cubic Laves phase Cr2Zr | PET-OMat-S (machine-learned potential) | cell volume (Z = 8): 362.4 Å³